DFT results

Formula  Symmetry  Functional  E_coh with spin-orbit coupling [eV/atom]
MnPt2O6  P-31m  r2SCAN meta-GGA  4.35
monoclinic CuTaS3  P21/m, No. 11  r2SCAN+rVV10  5.09
rhombohedral Na3Ta3WN8  R-3m, No. 166  r2SCAN meta-GGA  5.69
trigonal K3IrO5  P3121, No. 152  r2SCAN meta-GGA  3.90
orthorhombic K3WN3  Cmcm, No. 63  r2SCAN meta-GGA  4.08
monoclinic K3LiPtO4  C2/c, No. 15  r2SCAN meta-GGA  3.70
orthorhombic CuCrHfS4  Imma, No. 74  r2SCAN meta-GGA  4.84